Simulation summary

compound, space group, case, theory, result
BaFe₂IrO₈, "P1̄, no. 2", -, r²SCAN, hull distance 151 meV/atom; E_coh per atom 4.83 eV per atom; density 6.18 g/cm³; E_form (SOC) -1.403 eV per atom
K₃TbP₂O₈, "P2₁/m, no. 11", at 300 K, r²SCAN, κ_ph 1.3 W/mK; lattice thermal conductivity κ_pure of isotopically pure material 1.3 W/mK; polycrystalline lattice thermal conductivity (100 nm grain size) 1.2 W/mK; phonon thermal diffusivity 0.61 mm²/s; C_V/V 2.16 MJ/(m³ K)
V₃HfO₆, "R3̄, no. 148", "-2.4% biaxial strain in the (0001) plane, other dimensions held", HSE, mean NN distance 1.876 Å; minimum first-shell coordination distance d_min of V 1.838 Å; maximum distance from V to its first-shell neighbors 2.175 Å
BiLaO₃, "C2/m, no. 12", "element: O, temperature: 1200, vacancies: 2", "PET-MAD corrected by r2SCAN+U, by classical dynamics", "log10 of the O tracer diffusion coefficient (or its upper bound) at 1200 K with 2% O vacancies, from MD with a DFT-corrected potential -5.71 cm²/s; log₁₀ of the 1200 K O ionic conductivity σ (O vacancy fraction 2%, may be an upper limit) -0.12 log₁₀ of S/cm; Arrhenius barrier E_act for O diffusion at a vacancy fraction of 2% on O sites, by MD with a DFT-corrected force field 0.73 eV"
AlAu₂Pt, "I4̄m2, no. 119", -, HSE, lowest optical phonon frequency at Γ (imaginary shown as negative) 55.37 cm-1
Ga₂Cu₂Te₃Se, "C2, no. 5", at 300 K, r2SCAN+rVV10, κ_ph 10 W/mK; lattice thermal conductivity κ_pure of isotopically pure material 10 W/mK; polycrystalline lattice thermal conductivity (100 nm grain size) 4.4 W/mK; phonon thermal diffusivity 6.4 mm²/s; C_V/V 1.56 MJ/(m³ K); mode-heat-capacity-weighted average anharmonic linewidth as a percentage of frequency 1.3
TaTiLaO₆, "Pna2₁, no. 33", -, r²SCAN, Bader partial charge averaged over La sites 2.23 e; Bader partial charge averaged over Ti sites 2.36 e; Bader partial charge averaged over Ta sites 3.01 e; Bader partial charge averaged over O sites -1.27 e
Rh₄Fe₃Ti, "P4/mmm, no. 123", -, r²SCAN, volume magnetization μ_0M 1.40 T; spin polarization at E_F -74 %